First-principles data

[MACE-MPA-0 (machine-learned potential)] Ge2Sc2Se2Te3 (space group Cm): cell volume = 498.3 Å³, number of atoms in the cell = 18
[r2SCAN] Cs2TlGaF6 (space group Fm-3m): cell volume = 768.4 Å³, number of atoms in the cell = 40, volume per atom = 19.21 Å³
[PBEsol] Hf3ScBi2As2 (space group P3m1): cell volume (Z = 1) = 176.5 Å³
[PBEsol] In4Al2NSb3As2 (space group Pm): cell volume (Z = 1) = 319.4 Å³
[PET-MAD-S 1.6 (machine-learned potential)] Mg5ZnSSe5 (space group R3): cell volume (hexagonal axes) = 904.9 Å³, number of formula units Z = 3, volume per atom = 25.14 Å³
[PBE] trigonal LiNbO3: cell volume (hexagonal axes, 30 atoms) = 326.8 Å³
[PBEsol] InAgAs2 (space group P2/m): cell volume (Z = 1) = 86.78 Å³
[MACE-MPA-0+D3(BJ) (machine-learned potential)] MgIn2SeSTe2 (space group Pc): cell volume = 429.7 Å³, number of formula units Z = 2
[rev-vdW-DF2] Cd2ZnTe3 (space group Cc): cell volume (Z = 4) = 790.6 Å³
[r2SCAN] YMnRhSi2 (space group I-4m2): cell volume = 163.8 Å³, number of formula units Z = 2
[r2SCAN] Ru8Os (space group I4/mmm): cell volume (18 atoms) = 245.0 Å³
[MACE-MPA-0 (machine-learned potential)] MgHgAs (space group P-1): cell volume = 161.3 Å³, number of atoms in the cell = 6, volume per atom = 26.88 Å³